Calculated properties

| Formula | Space group | Functional | Remark | Strongest IR-active phonon frequency from the HSE06 hybrid functional [1/cm] |
|---|---|---|---|---|
| AgCuZnGeTe4 | I-4 | HSE06 | with a line 89% as strong at 148 cm⁻¹ | 212 |
| Ba2NiTeO6 | No. 12 | HSE06 | with a line 89% as strong at 265 cm⁻¹ | 634 |